Q: What does r²SCAN+rVV10 with HSE06 band edges give for La_Hg in As4HgMgSn2 (I-4) (in the growth that favours it most) (remark: further charges may be stable)?
A: The formation energy with Fermi level at valence band top (charge +1) is 1.22 eV and the formation energy with Fermi level at valence band top (charge 0) is 1.67 eV.